Computed values

SmCoIn$_5$ intermetallic in P4/mmm by r2SCAN -> L* value 83, CIELAB a* -2, b* coordinate in CIELAB colour space 0.00, CIE 1976 a,b chroma 2
Zr$_5$PtSb$_3$ (zirconium platinum antimonide) in P6$_3$/mcm by r2SCAN -> L* value 76, CIELAB a* 2, b* coordinate in CIELAB colour space 8, CIE 1976 a,b chroma 8
WAlGe (tungsten aluminum germanide) in F222 by r2SCAN -> L* value 76, CIELAB a* 0.00, b* coordinate in CIELAB colour space 3, CIE 1976 a,b chroma 3
Sc3FeCo2 in P4/mmm by r2SCAN -> L* value 73, CIELAB a* -1, b* coordinate in CIELAB colour space -5, CIE 1976 a,b chroma 5